First-principles data

According to DD-RSH-CAM, Ga-site Mg in cubic In₃GaP₄ in No. 215 has a transition level above valence band (0/-1) of 0.05 eV and a transition level below conduction band (0/-1) of 1.57 eV.
At the r2SCAN level, tetragonal Ba₃Sc₂O₆(001) in No. 139 (top layer O, then Ba) shows a tensile surface stress averaged over directions of 1.2 N/m.
At the r²SCAN with HSE06 band edges level, Ge-site N in orthorhombic SrCa₃Ge₂ in No. 26 (site 2b at 0.5 0.15 0.28) shows a zero phonon line (hole capture at charge 0) of 0.46 eV, a relaxation energy (hole capture at charge 0) of 0.27 eV, a mean phonon energy (hole capture at charge 0) of 28 meV, a lower bound on the Huang Rhys factor (hole capture at charge 0) of 9.4 and a classical barrier to nonradiative capture (hole capture at charge 0) of 0.04 eV.
According to r²SCAN+rVV10, monoclinic Na₂OsBr₆ in No. 14 has a distance to the next valence band of its spin of 0.00 eV.
At the r2SCAN level, tetragonal BaMgIrSi in No. 129 shows a plasma frequency of 3.81 eV, a rms Fermi velocity of 6.55 ×10⁵ m/s, a resistivity times mean free path of 25.3 ×10⁻¹⁶ Ω m², a lowest plasma frequency of 1.46 eV, a highest plasma frequency of 4.55 eV and a resistivity times mean free path along best axis of 18.3 ×10⁻¹⁶ Ω m².
According to r²SCAN+U, orthorhombic Co₆OF₁₁ in No. 38 has an elastic constant (C44) of 5.6 GPa, an elastic constant (C55) of 45.6 GPa and an elastic constant (C66) of 39.8 GPa.
At the HSE06 level, triclinic Al₁₇O₂₁N₃ in No. 1 shows an electronic permittivity of 3.15, a refractive index of 1.77, a birefringence of 0.015, a reflectance below the gap of 0.078 and an electronic polarisability of 37.4 Å³ per formula unit.
At the r²SCAN+rVV10 level, monoclinic SbAs₂ in No. 12 shows a shear modulus of 23.4 GPa, a Young's modulus of 58.8 GPa, a Poisson ratio of 0.26, a density of 6.03 g/cm³, a hydrostatic bulk modulus of 32.0 GPa and a universal anisotropy index of 4.4.